GeH2Pa2Sb (space group P-3m1, #164) / DFT-r2SCAN / volume: 18 Å^3/atom